Calculated properties

Task: estimate the r²SCAN, averaged at 300 K result for orthorhombic CdCu$_{2}$GeS$_{4}$.
Answer: average effective mass of holes 1.03 m_e

Q: What does PET-OMAD-S (machine-learned potential) give for YScN2 (P3m1)?
A: The compression modulus is 139 GPa.